CdI2-type silicon disulfide in No. 164, biaxially strained by +3% in the (0001) plane; DFT (LDA); E_strained − E_unstrained: 22.93 meV per atom; mean in-plane stress σ∥ (positive = tensile): 6.652 GPa
monoclinic CdHg3Mg4S2Se6 in No. 8, uniaxial strain ∥ [010]: -2%; DFT-PBEsol; E_strained − E_unstrained: 1.468 meV per atom; uniaxial stress (tension positive): -0.865 GPa
rhombohedral In4AlN4Sb in No. 160, biaxially strained by +2% in the (0001) plane; PET-MAD-S 1.6 (machine-learned potential); E_strained − E_unstrained: 9.199 meV per atom; mean in-plane stress σ∥ (positive = tensile): 4.089 GPa
MgB2C2 in Pnnm, +1.8% shear strain between [010] and [001]; DFT (LDA); E_strained − E_unstrained: 0.610 meV per atom; τ: 1.229 GPa